{"formula": "trigonal Nb₃Fe₇CoAl", "sg": "P3m1", "xc": "r²SCAN + SOC", "orbital moments (spins along c, Co) [μB]": 0.069, "orbital moments (spins along a, Co) [μB]": 0.063}
{"formula": "SrCl2·2H2O", "sg": "C2/c", "xc": "r²SCAN+rVV10", "rms displacement at 298 K (H, a) [Å]": 0.209, "rms displacement at 298 K (H, b) [Å]": 0.198, "rms displacement at 298 K (H, c) [Å]": 0.222, "rms displacement at 298 K (Cl, a) [Å]": 0.182, "rms displacement at 298 K (Cl, b) [Å]": 0.136, "rms displacement at 298 K (Cl, c) [Å]": 0.122}